Computed values

When monoclinic monocalcium aluminate (No. 11) is calculated with r²SCAN, the specific heat at 300 K is 0.772 J/(g K).
When tetragonal ordered MgTe₀.₅Se₀.₅ (No. 122) is calculated with r2SCAN+rVV10, the specific heat at 300 K is 0.365 J/(g K).
We ran r²SCAN on wolframite indium tantalate (No. 13) and found that its specific heat at 300 K is 0.317 J/(g K).
We ran r²SCAN on Zn8TeSe7 (F-43m) and found that its specific heat at 300 K is 0.318 J/(g K).